DFT results

lithium manganese chromium fluoride LiMnCrF$_6$ in No. 163
functional: r2SCAN+U
E$_{hull}$: 62 meV/atom
density ρ: 3.64 g/cm^3
measured: LiMnCrF6 (trigonal, P321): density = 3.64 g/cm³ (pycnometry)

CeHoZn$_2$As$_2$O$_2$ in No. 99
functional: HSE
remark: 4f levels left out
calculated direct gap E$_g$^dir: 1.58 eV